Computed values

Formula; Symmetry; Theory; Result
NiAs-type TiSe; P63/mmc; DFT-r2SCAN; "number of 3d electrons per titanium atom in filled states 3.0; barycentre of the filled part of the Ti 3d band referenced to the Fermi energy -2.01 eV; number of 4p electrons per selenium atom in filled states 4.7; barycentre of the filled part of the Se 4p band referenced to the Fermi energy -4.88 eV"
CuZnGa4; I4/mcm; DFT-r2SCAN; "number of 4p electrons per gallium atom in filled states 2.2; barycentre of the filled part of the Ga 4p band referenced to the Fermi energy -4.12 eV"
Rh3PtGe2; Pmc21; DFT-r2SCAN; "number of 4p electrons per germanium atom in filled states 2.6; barycentre of the filled part of the Ge 4p band referenced to the Fermi energy -4.70 eV"
La2Ni3As4; P-4m2; DFT-r2SCAN; "number of 5d electrons per lanthanum atom in filled states 2.2; number of 4f electrons per lanthanum atom in filled states 0.2; barycentre of the filled part of the La 4f band referenced to the Fermi energy -1.91 eV; number of 3d electrons per nickel atom in filled states 8.9; barycentre of the filled part of the Ni 3d band referenced to the Fermi energy -2.02 eV; number of 4s electrons per arsenic atom in filled states 1.6"
batisite (Na2BaTi2Si4O14); Ima2; DFT-r2SCAN; "number of 5p electrons per barium atom in filled states 5.9; occupied Ba 5p band center relative to the valence band maximum -10.36 eV; number of 3d electrons per titanium atom in filled states 2.0; occupied Ti 3d band center relative to the valence band maximum -2.68 eV; number of 3p electrons per silicon atom in filled states 0.9; occupied Si 3p band center relative to the valence band maximum -4.55 eV"
LiGa2SbO6; C2/c; DFT-r2SCAN; "number of 5p electrons per antimony atom in filled states 1.1; occupied Sb 5p band center relative to the valence band maximum -4.66 eV; number of 2p electrons per oxygen atom in filled states 5.0; occupied O 2p band center relative to the valence band maximum -2.39 eV"
ScRu2In; P4/mmm; DFT-r2SCAN; "number of 3d electrons per scandium atom in filled states 1.8; barycentre of the filled part of the Sc 3d band referenced to the Fermi energy -2.06 eV; number of 4d electrons per ruthenium atom in filled states 7.5; barycentre of the filled part of the Ru 4d band referenced to the Fermi energy -1.75 eV; number of 5s electrons per indium atom in filled states 1.0; barycentre of the filled part of the In 5s band referenced to the Fermi energy -6.40 eV"
Cs2LiGdBr6; Fm-3m; r²SCAN+rVV10; "number of 5p electrons per cesium atom in filled states 6.0; occupied Cs 5p band center relative to the valence band maximum -6.52 eV; number of 5d electrons per gadolinium atom in filled states 1.8; number of 4f electrons per gadolinium atom in filled states 7.1; occupied Gd 4f band center relative to the valence band maximum -3.64 eV; number of 4p electrons per bromine atom in filled states 5.6"